First-principles data

TaGaAl2 (I4/mmm); DFT-HSE06 (remark: without LO-TO splitting); highest Γ-point phonon frequency 367 cm-1
ZnGe(As1−xPx)2 (x = 0.75) (I-42d), random substitutional alloy; DFT-HSE06; computed band gap 1.78 eV
vanadium diarsenide (C2/m); DFT-r2SCAN; heat of formation -0.43 eV/atom
Zn2Si2As3P (C2), holes; HSE06 + SOC; (S²σ/τ)_max at T = 300 K 10 ×10¹⁰ W/(m K² s); (S²σ/τ)_max at T = 600 K 37 ×10¹⁰ W/(m K² s); (S²σ/τ)_max at T = 900 K 70 ×10¹⁰ W/(m K² s)
Co3 V2 (I4/mmm); r²SCAN+rVV10 (remark: doubtful); net magnetization 0.39 Bohr magnetons per atom
strontium tellurate (010) (Pbcn); band alignment in G0W0 (on r²SCAN's bands) (remark: about 1.4 eV more on a face of like energy); surface quasiparticle ionisation energy (IE) from G_0W_0 7.53 eV; depth of the G0W0 conduction band minimum below the vacuum level at the most stable surface 2.09 eV
B2 Ba2 O6 Sr1 (C2/m); DFT-r2SCAN; ⟨V_Bader⟩(Ba) 23.7 Å³; ⟨V_Bader⟩(Sr) 16.1 Å³; ⟨V_Bader⟩(B) 1.6 Å³; ⟨V_Bader⟩(O) 15.8 Å³
Li1 Rb1 S3 Zr1 (P2_1/m); r²SCAN shifted to the HSE06 gap; computed optical absorption onset relative to E_g 0.19 eV; direct-transition absorption coefficient α(589 nm) 0.00 per μm; photovoltaic efficiency limit of a 0.5 μm film from direct optical transitions 10.1 %